Compound	Space group	Case	Theory	Remark	Result
ThAuNaSe₃	Cmcm	-	r2SCAN+rVV10 shifted to the HSE06 gap	-	calculated onset above band gap 0.15 eV; onset of direct absorption at 10 per μm 2.99 eV; direct absorption at 589 nm 0.00 per μm; efficiency of an ideal solar cell 0.5 μm thick by direct absorption 16.9 %
β-silicon nitride	P6₃/m	Si_N–Oᵢ	r2SCAN	Si_N–O_i(+3) can rearrange into a lower defect; the host may rearrange around Si_N–O_i(+3); Si_N–O_i(+1) can rearrange into a lower defect; the host may rearrange around Si_N–O_i(+1); Si_N–O_i can rearrange into a lower defect	transition level above valence band (+3/+1) 0.36 eV
TiSc₃Ag₃Se₈	R3̄m	-	r2SCAN	-	energy above hull 48 meV/atom; cohesive energy 4.28 eV/atom; density 5.49 g/cm³
Y2Zn2TaN5	Cm	-	r2SCAN	-	density 6.91 g/cm³; energy above competing phases 42 meV/atom; cohesive energy 5.46 eV/atom
Cu₄Zr₂YGe₄	Immm	-	r2SCAN	-	reflectance (450 nm) 50 %; reflectance (550 nm) 50 %; reflectance (633 nm) 51 %; reflectance (650 nm) 51 %
Cd2OS	Pnma	neutral Cd interstitial, 32-atom cell, from the pure elements	HSE06	doubtful: it includes the strain energy of another functional's geometry	formation energy 2.4 eV
Fm-3m CaTe(100) on P63mc AlN(10-10)	-	-	r2SCAN+rVV10	-	work of separation 0.807 J/m²; shortest distance across 2.41 Å; interface dipole -0.323 eV
CoY₃Ge₂	Pnma	-	r2SCAN	-	volume 22 Å³ per atom